DFT results

amorphous Ti32Zr26W24B18
functional: r²SCAN
remark: a learned potential made the glass
Kubo-Greenwood dc resistivity at T = 300 K: 180 μΩ-cm

a-Ni₆₅Ta₃₀B₅
functional: r²SCAN
remark: a learned potential made the glass; some cells are partly ordered
Kubo-Greenwood dc resistivity at T = 300 K: 163 μΩ-cm

a-Ti₄₅B₃₂Ta₂₃
functional: r²SCAN
remark: a learned potential made the glass
Kubo-Greenwood dc resistivity at T = 300 K: 194 μΩ-cm

a-Mo₆₇Si₃₃
functional: r²SCAN
remark: a learned potential made the glass; some cells are partly ordered
Kubo-Greenwood dc resistivity at T = 300 K: 160 μΩ-cm